First-principles data

Task: estimate the r2SCAN with spin–orbit coupling result for n-type carriers in monoclinic Ag₂CdSnSeS₃ [Cm, monoclinic] (remark: The undoped crystal's own electrons and holes change the coefficient by 10 μV/K or more up to 10¹⁸ per cm³ at 900 K, and the second set's often at heavier doping and lower temperature too. Those values hang on the gap, and on giving electrons and holes the same relaxation time. r2SCAN usually makes a gap too narrow. HSE06 gives these bands a gap of 1.14 eV).
Answer: Seebeck coefficient at 900 K and a carrier concentration of 1e+18 cm⁻³ -234 uV/K, Seebeck coefficient at 900 K and a carrier concentration of 1e+19 cm⁻³ -193 uV/K and Seebeck coefficient at 900 K and a carrier concentration of 1e+20 cm⁻³ -78 uV/K

Q: What does r2SCAN give for monoclinic Ca₂Ir₂Ge₂B [C2/m, monoclinic]?
A: The shear modulus of elasticity is 49.3 GPa, the E is 125 GPa, the Poisson ratio is 0.27, the ρ is 7.92 g cm⁻³, the modulus of hydrostatic compression is 88.1 GPa and the A^U is 0.70.